{"formula": "Cr₄MnZnTe₈", "sg": "F4̄3m", "xc": "r²SCAN+rVV10", "number of 5s electrons per tellurium atom in filled states": 1.8, "tellurium 5s band centre (filled states only, valence band top at zero) [eV]": -11.62, "number of 5p electrons per tellurium atom in filled states": 4.6, "tellurium 5p band centre (filled states only, valence band top at zero) [eV]": -3.18}
{"formula": "L12 trinickel silicide", "case": "neutral Si vacancy defect (Vac_Si), Si-rich limit", "xc": "r²SCAN", "formation energy without structural relaxation [eV]": 3.57}
{"formula": "HgAg₂SiSeTe₃", "sg": "Cm", "xc": "r²SCAN", "conduction-band effective mass [mₑ]": 0.11}
{"formula": "Y₇LuO₁₂", "sg": "I2₁2₁2₁", "xc": "r²SCAN", "remark": "signs depend on the cell's orientation", "piezoelectric matrix element d14 (strain-charge form) [pC/N]": 0.0, "piezoelectric matrix element d25 (strain-charge form) [pC/N]": 0.1, "piezoelectric matrix element d36 (strain-charge form) [pC/N]": 0.3}
{"formula": "SrRhRuO6", "sg": "P312", "case": "at 300 K", "xc": "r²SCAN", "median v_g (heat carriers, highest-κ direction) [km s⁻¹]": 2.1, "τ_median of heat carriers along the axis of largest κ [ps]": 6.4}
{"formula": "α-copper divanadate", "case": "Va_Cu migration, ion charge: 2, path: the easiest", "xc": "r²SCAN on a learned potential's paths", "migration barrier E_m [eV]": 1.10}
{"formula": "FeMnY₂", "sg": "R3m", "xc": "r²SCAN+rVV10", "color coordinate L*": 75, "colour parameter a*": 1, "CIE b*": 2, "CIE 1976 a,b chroma": 2}
{"formula": "Na₂SnO₃ (disodium tin trioxide)", "sg": "C2/c", "case": "at T = 300 K", "xc": "r²SCAN", "frequency below which phonons contribute 50% of κ_L [cm^-1]": 79, "frequency below which phonons contribute 90% of κ_L [cm^-1]": 199}
{"formula": "AlMg₂BaSb₃", "sg": "C2/m", "xc": "r²SCAN+rVV10", "computed E_gap [eV]": 1.13}
{"formula": "LiTcO₄ (lithium pertechnetate)", "sg": "P1̄", "xc": "r²SCAN", "number of 4d electrons per technetium atom in filled states": 4.2, "technetium 4d band centre (filled states only, valence band top at zero) [eV]": -4.12, "number of 2p electrons per oxygen atom in filled states": 4.7, "oxygen 2p band centre (filled states only, valence band top at zero) [eV]": -1.74}
{"formula": "Lu₄Sr₃O₉", "sg": "R32", "xc": "r²SCAN shifted to the HSE06 gap", "long-wavelength index of refraction": 1.89, "electronic contribution to the dielectric constant": 3.59, "n at 589 nm": 1.93, "birefringence in the long-wavelength limit": 0.019, "birefringence at 589 nm": 0.023, "V_d": 41}
{"formula": "Zn₂Ba₂O₂TeSe", "sg": "P3m1", "case": "at T = 300 K", "xc": "r²SCAN", "lattice thermal conductivity (k_L) [W m⁻¹ K⁻¹]": 2.8, "phonon thermal conductivity of the isotopically pure crystal [W m⁻¹ K⁻¹]": 2.9, "lattice contribution to the thermal conductivity with 100 nm grains [W m⁻¹ K⁻¹]": 2.1, "thermal diffusivity of the lattice [mm²/s]": 1.8, "isochoric volumetric heat capacity [MJ/(m³ K)]": 1.56, "heat-capacity-weighted phonon–phonon linewidth in per cent of frequency": 2.4}